1. C14H6Br2O2 (P-1), at 4 GPa: DFT-LDA (remark: doubtful) hole mass (harmonic mean over directions) 3.179 m_e
2. Sr$_{3}$Te$_{2}$Se (No. 71), at 300 K: r²SCAN+rVV10 frequency below which heat is carried in 100 nm grains (50%) 63 cm-1, frequency below which heat is carried in 100 nm grains (90%) 107 cm-1
3. CsFe$_{2}$PuCl$_{8}$ (No. 5): r²SCAN+U+rVV10 electron mass (along b) 14 m_e
4. VRu$_{2}$Ir (No. 40): r²SCAN log moment slope with log volume 7.94, hydrostatic bulk modulus 306 GPa
5. TiAs$_{2}$ (No. 62): r²SCAN mean Bader basin volume (Ti) 10.1 Å³, mean Bader basin volume (As) 20.2 Å³
6. GdFeO3-type BiMnO$_{3}$, (0 0 1) surface, 10.8 Å film: r²SCAN+rVV10 surface ionization energy 4.6 eV
7. ZrTa$_{4}$Mo$_{5}$ (No. 123): r²SCAN shear modulus 58.6 GPa, Young's modulus 161 GPa, Poisson ratio 0.37, density 12.6 g/cm³, hydrostatic bulk modulus 214 GPa, universal anisotropy index 0.69
8. Ca$_{3}$Hg$_{2}$ (No. 127): r²SCAN states at the Fermi level 0.72 per eV per atom
9. Ba$_{3}$InN (No. 12): r²SCAN+rVV10 largest atomic moment 0.54 μB, magnetisation 0.00 T, size of the spin polarisation at Fermi level 0.00 %, lead of parallel spins over the best other order -55 meV per magnetic atom
10. YbMgCdP$_{2}$ (No. 156): r²SCAN energy above hull 0.0 meV/atom, cohesive energy 3.26 eV/atom, density 5.80 g/cm³, formation energy with spin-orbit coupling -0.931 eV/atom
11. Ge$_{3}$Se$_{4}$O$_{2}$ (No. 1), -2.4% biaxial strain in the (010) plane: r²SCAN lowest optical phonon at the zone centre (negative if imaginary) 43.38 cm⁻¹, mean electronic relative permittivity 6.508, long-wavelength refractive index (mean over directions) 2.551
12. Zr$_{5}$Si$_{2}$P$_{2}$ (No. 64): r²SCAN states at the Fermi level per eV per atom of its element (Zr 4d) 0.44, states at the Fermi level per eV per atom of its element (Si 3p) 0.058, states at the Fermi level per eV per atom of its element (P 3p) 0.057